formula & symmetry & method & remark & result \\
\hline
3C-GaP & - & r2SCAN+SOC & - & intrinsic S at 900 K -134 μV K⁻¹ \\
orthorhombic CaYCuSe$_{2}$S & Cmcm & r2SCAN+SOC & - & intrinsic S at 600 K -342 μV K⁻¹; intrinsic S at 900 K -280 μV K⁻¹ \\
monoclinic PbSe$_{3}$ & P2$_{1}$/m & r2SCAN+SOC & The undoped crystal's own electrons and holes change the coefficient by 10 μV/K or more up to 10¹⁸ per cm³ at 300 K, up to 10¹⁹ at 600 K and up to 10²⁰ at 900 K, and the second set's often at heavier doping and lower temperature too. Those values hang on the gap, and on giving electrons and holes the same relaxation time. r2SCAN usually makes a gap too narrow. HSE06 gives these bands a gap of 0.39 eV & intrinsic S at 300 K 94 μV K⁻¹; intrinsic S at 600 K 93 μV K⁻¹; intrinsic S at 900 K 94 μV K⁻¹ \\
cubic Ga$_{3}$AlSb$_{4}$ & P-43m & HSE06+SOC & - & intrinsic S at 600 K -267 μV K⁻¹; intrinsic S at 900 K -204 μV K⁻¹ \\
Sr2Ca3Sb4 & P21/c & r2SCAN+SOC & The undoped crystal's own electrons and holes change the coefficient by 10 μV/K or more up to 10¹⁸ per cm³ at 300 K, up to 10²⁰ at 600 K and up to 10²⁰ at 900 K, and the second set's often at heavier doping and lower temperature too. Those values, of which some even have their sign reversed, hang on the gap, and on giving electrons and holes the same relaxation time. r2SCAN usually makes a gap too narrow. HSE06 gives these bands a gap of 0.52 eV & 300 K undoped thermopower along the axis of third-highest σ 197 μV K⁻¹; 600 K undoped thermopower along the axis of third-highest σ 105 μV K⁻¹; 900 K undoped thermopower along the axis of third-highest σ 85 μV K⁻¹ \\
ZrS3 & Cmcm & HSE06+SOC & - & intrinsic S at 900 K -438 μV K⁻¹ \\
monoclinic AgGeSbO$_{5}$ & C2/c & r2SCAN+SOC & The undoped crystal's own electrons and holes change the coefficient by 10 μV/K or more up to 10¹⁸ per cm³ at 600 K and up to 10²⁰ at 900 K, and the second set's often at heavier doping and lower temperature too. Those values, of which some even have their sign reversed, hang on the gap, and on giving electrons and holes the same relaxation time. r2SCAN usually makes a gap too narrow. HSE06 gives these bands a gap of 2.05 eV; The holes are so heavy that they may hop rather than move in bands, which the calculation assumes & intrinsic S at 600 K -646 μV K⁻¹; intrinsic S at 900 K -434 μV K⁻¹ \\
orthorhombic CaAu$_{2}$GeSe$_{4}$ & I222 & r2SCAN+SOC & The undoped crystal's own electrons and holes change the coefficient by 10 μV/K or more up to 10¹⁸ per cm³ at 900 K, and the second set's often at heavier doping and lower temperature too. Those values hang on the gap, and on giving electrons and holes the same relaxation time. r2SCAN usually makes a gap too narrow. HSE06 gives these bands a gap of 1.52 eV & intrinsic S at 600 K -159 μV K⁻¹; intrinsic S at 900 K -94 μV K⁻¹ \\
RuSi2 & Cmce & HSE06+SOC & - & intrinsic Seebeck coefficient along the a axis at 600 K 656 μV K⁻¹; intrinsic Seebeck coefficient along the a axis at 900 K 530 μV K⁻¹; Seebeck coefficient S$_{b}$ of the undoped material at 600 K 480 μV K⁻¹; Seebeck coefficient S$_{b}$ of the undoped material at 900 K 380 μV K⁻¹; intrinsic Seebeck coefficient along the c axis at 600 K 702 μV K⁻¹; intrinsic Seebeck coefficient along the c axis at 900 K 546 μV K⁻¹ \\
monoclinic RbAuBr$_{3}$ & C2/m & HSE06+SOC & - & intrinsic S at 600 K -135 μV K⁻¹; intrinsic S at 900 K -88 μV K⁻¹ \\
monoclinic Sc$_{2}$S$_{3}$ & C2/c & r2SCAN+SOC & - & S (undoped, highest-σ direction, 900 K) -272 μV K⁻¹; Seebeck coefficient α without doping (second most conductive axis, T = 600 K) -519 μV K⁻¹; Seebeck coefficient α without doping (second most conductive axis, T = 900 K) -470 μV K⁻¹; 900 K undoped thermopower along the axis of third-highest σ -237 μV K⁻¹ \\
orthorhombic Zr$_{2}$CuGe$_{4}$ & Cmcm & r2SCAN+SOC & The undoped crystal's own electrons and holes change the coefficient by 10 μV/K or more up to 10²¹ per cm³ at 300 K, up to 10²¹ at 600 K and up to 10²¹ at 900 K, and the second set's often at heavier doping and lower temperature too. Those values hang on the overlap, and on giving electrons and holes the same relaxation time & intrinsic S at 300 K 6 μV K⁻¹ \\